Simulation summary

tetragonal TaTiMo3 in I4mm; LAK; formation energy per atom -0.12 eV atom⁻¹